DFT results

NdRh2Si2 (I4/mmm) by GGA-PBE → unit-cell volume 171.6 Å³, number of atoms in the cell 10
Co<sub>4</sub>MnVS<sub>8</sub> (R3m) by GGA-PBEsol (remark: doubtful) → unit-cell volume (hexagonal axes) 598.6 Å³, number of formula units Z 3
Hf3S5Se (P3m1) by PBE+D3(BJ) → unit-cell volume (Z = 1) 197.7 Å³
MoRh (P2/m) by GGA-PBEsol → unit-cell volume 85.47 Å³, number of formula units Z 3
TaRhPt (Imm2) by GGA-PBEsol → unit-cell volume (6 atoms) 91.15 Å³
YSi<sub>5</sub> (P3) by r²SCAN → unit-cell volume 1109 Å³, number of atoms in the cell 54
TiGe (F-43m) by LAK → unit-cell volume 210.2 Å³, number of atoms in the cell 8
Hf<sub>2</sub>NbZn<sub>2</sub> (C2/m) by r²SCAN → unit-cell volume 179.9 Å³, number of atoms in the cell 10, volume per atom 17.99 Å³